DFT results

[DFT (r2SCAN)] CrTa6C3S6 (C2/m, monoclinic): sizes of spin moments (with spin-orbit coupling, Cr) = 3.07 μB
[DFT (r2SCAN)] Al(SO4)F (C2/c, monoclinic): highest polar longitudinal frequency = 1305 cm-1
[DFT (r2SCAN)] Ca4Al6O13 (I-43m): band edge's slope at 300 K (valence edge at a fixed lattice) = 0.49 meV/K, band edge's zero point shift (valence edge at a fixed lattice) = 636 meV, band edge's shift at 300 K (valence edge at a fixed lattice) = 739 meV
[DFT (r2SCAN)] K2ThRe2N6 (C2/m, monoclinic): hole mass (along b) = 1.1 m_e, hole mass (at 3° from a) = 1.5 m_e, hole mass (at 3° from the normal to the ab plane) = 22 m_e